Simulation summary

cubic Sc2InS4 (#227)
functional: r2SCAN
rms displacement along one axis at 298 K (Sc): 0.103 Å
rms displacement along one axis at 298 K (In): 0.103 Å
rms displacement along one axis at 298 K (S): 0.102 Å

cubic Ba2HfSnO6 (#225), T/K = 300
functional: r2SCAN
frequency below which heat is carried (50%): 85 cm-1
frequency below which heat is carried (90%): 279 cm-1

triclinic C18H30Ag6N4O18S2 (#2)
functional: r2SCAN+rVV10
bulk modulus: 25 GPa

orthorhombic SeS (selenium monosulfide) (#70), (1 3 3) slab, terminated by SeS over SeS and SeS, from the bulk band edges
functional: HSE06
surface ionization energy: 5.65 eV

tetragonal Mn2Pd9Cu (#123)
functional: r2SCAN
shear modulus: 55.1 GPa
Young's modulus: 149 GPa
Poisson ratio: 0.35
density: 10.7 g/cm³
hydrostatic bulk modulus: 167 GPa
universal anisotropy index: 1.1

rhombohedral Pt6AgIn8 (#148)
functional: r2SCAN
interband ε2 (3 eV): 12
interband ε2 (5 eV): 6.7

amorphous InGaZnO4, interstitial N
functional: HSE06
remark: this method missed its lab check; a learned potential made the glass; only 2 of 6 sites gave a value
standard deviation over sites of the vertical level above valence band (charge -2 to -3): 0.31 eV

LaYRu2Sn2 (Cm)
functional: r2SCAN
mean Bader charge (La): 1.29 e
mean Bader charge (Y): 1.62 e
mean Bader charge (Ru): -1.12 e
mean Bader charge (Sn): -0.33 e

HgSnS (P3m1)
functional: r2SCAN + SOC
remark: The undoped crystal's own electrons and holes change the coefficient by 10 μV/K or more up to 10¹⁹ per cm³ at 600 K and up to 10¹⁹ at 900 K, and the second set's often at heavier doping and lower temperature too. Those values, of which some even have their sign reversed, hang on the gap, and on giving electrons and holes the same relaxation time. r2SCAN usually makes a gap too narrow. HSE06 gives these bands a gap of 0.62 eV
undoped carriers of each sign (300 K): 6.9e+15 per cm³
undoped carriers of each sign (600 K): 1.2e+18 per cm³
undoped carriers of each sign (900 K): 9.1e+18 per cm³

CuAuAl2Te4 (I-4)
functional: HSE06 + SOC
undoped Seebeck coefficient (a, 900 K): -538 μV/K
undoped Seebeck coefficient (c, 900 K): -471 μV/K

CsHo2Ag3Te5 (Cmcm)
functional: r2SCAN+rVV10
remark: 4f levels left out
calculated band gap: 1.29 eV

NaCl-type thallium iodide
functional: r2SCAN+rVV10
shear modulus: 6.8 GPa
Young's modulus: 18.1 GPa
Poisson ratio: 0.34
density: 6.55 g/cm³
hydrostatic bulk modulus: 18.5 GPa
universal anisotropy index: 11
experiment: TlI (Cmcm): density = 7.09 g/cm³ (288 to 298 K), bulk modulus = 17.1 GPa

CrPd5Ag2 (I4/mmm)
functional: r2SCAN
formation energy: -0.11 eV/atom

TlPb3Se4 (Cmmm)
functional: r2SCAN+rVV10
volume: 28.5 Å³/atom

alpha-alumina, C_Al–H_i center
functional: HSE06
remark: C_Al–H_i(-4) can rearrange into a lower defect; some electrons of C_Al–H_i(-4) may be the host's own; C_Al–H_i(-4) may not be converged; shallow levels aren't counted
lowest stable charge: -4 e

SrLaRh2O6 (Imm2)
functional: r2SCAN
plasma frequency: 1.64 eV
rms Fermi velocity: 1.78 ×10⁵ m/s
resistivity times mean free path: 35.5 ×10⁻¹⁶ Ω m²
lowest plasma frequency: 1.33 eV
highest plasma frequency: 1.82 eV
resistivity times mean free path along best axis: 31.9 ×10⁻¹⁶ Ω m²

rhombohedral Ba2AlRuO6 (#166), T/K = 600
functional: r2SCAN
frequency below which heat is carried in 100 nm grains (50%): 69 cm-1
frequency below which heat is carried in 100 nm grains (90%): 320 cm-1

orthorhombic CaAgScSe3 (#63)
functional: r2SCAN
electrons per atom (filled shells, Ag 4d): 9.7
band centre from the valence band top (filled shells, Ag 4d): -4.39 eV
electrons per atom (filled shells, Sc 3d): 1.6
electrons per atom (filled shells, Se 4p): 5.0
band centre from the valence band top (filled shells, Se 4p): -2.67 eV

orthorhombic RbGdAgTe3 (#63)
functional: r2SCAN+rVV10
plasma frequency: 2.03 eV
rms Fermi velocity: 2.85 ×10⁵ m/s
resistivity times mean free path: 39.2 ×10⁻¹⁶ Ω m²
lowest plasma frequency: 0.78 eV
highest plasma frequency: 2.46 eV
resistivity times mean free path along best axis: 27.5 ×10⁻¹⁶ Ω m²

hexagonal Sc6FeTe2 (#189), neutral V_Sc, 3f site (0.39, 0, 0), under Sc-rich conditions
functional: r2SCAN
unrelaxed formation energy: 1.56 eV
change of net moment: -2.6 μB

monoclinic Ga4SnO8 (#12), T/K = 300
functional: r2SCAN
lattice thermal conductivity: 14 W/(m K)
isotopically pure lattice thermal conductivity: 14 W/(m K)
lattice thermal conductivity in 100 nm grains: 8.1 W/(m K)
lattice thermal diffusivity: 5.2 mm²/s
isochoric heat capacity: 2.64 MJ/(m³ K)
heat capacity weighted anharmonic linewidth percent of frequency: 1.3

YPt2Ge2 (P4/nmm)
functional: r2SCAN
bulk modulus: 143 GPa

cubic Sr2AuAs (#225), valence-band holes
functional: r2SCAN + SOC
remark: The undoped crystal's own electrons and holes change the coefficient by 10 μV/K or more up to 10¹⁸ per cm³ at 600 K and up to 10¹⁹ at 900 K, and the second set's often at heavier doping and lower temperature too. Those values hang on the gap, and on giving electrons and holes the same relaxation time. r2SCAN usually makes a gap too narrow. HSE06 gives these bands a gap of 0.72 eV
Seebeck coefficient at 600 K (doping 1e+18 per cm³): 553 μV/K
Seebeck coefficient at 600 K (doping 1e+19 per cm³): 386 μV/K
Seebeck coefficient at 600 K (doping 1e+20 per cm³): 208 μV/K
Seebeck coefficient at 600 K (doping 1e+21 per cm³): 101 μV/K

monoclinic Mg2Te2O7 (#8), F_O, 4b position, fractional coordinates 0.39, 0.19, 0.68, equilibrated with the material's decomposition products
functional: r2SCAN with HSE06 band edges
formation energy with Fermi level in mid gap: 1.07 eV

monoclinic ordered ZrSe1.5S1.5 (#6)
functional: HSE06
calculated least direct gap: 1.34 eV
calculated band gap with spin-orbit coupling: 1.22 eV

orthorhombic Zn5Ga (#65)
functional: r2SCAN
mean Bader charge (Zn): 0.03 e
mean Bader charge (Ga): -0.13 e

hexagonal InF (indium monofluoride) (#176)
functional: r2SCAN+rVV10
electron mass (in the ab plane): 1.0 m_e
electron mass (along c): 0.15 m_e

A-lanthanum oxide, Sr_La–V_La center
functional: HSE06
remark: Sr_La–v_La(+1) can rearrange into a lower defect; the host may rearrange around Sr_La–v_La(+1); a lower state of Sr_La–v_La(+1) may be missing; shallow levels aren't counted
highest stable charge: 1 e

trigonal SrRuTeO6 (#149)
functional: HSE06
calculated widest gap near the Fermi level: 1.903 eV
calculated gap between filled and empty levels: 1.903 eV
largest spin moment on one atom: 1.338 μB

monoclinic Cu2(HF)2(HF2)F2 (#15)
functional: r2SCAN
calculated least direct gap: 0.19 eV

monoclinic Sr8RhPd2 (#12)
functional: r2SCAN+rVV10
mean Bader charge (Sr): 0.81 e
mean Bader charge (Rh): -2.51 e
mean Bader charge (Pd): -1.99 e

rhombohedral ZnGaAsS (#160), T/K = 600
functional: r2SCAN
lattice thermal conductivity (a): 9.0 W/(m K)
lattice thermal conductivity (b): 9.0 W/(m K)
lattice thermal conductivity (c): 8.8 W/(m K)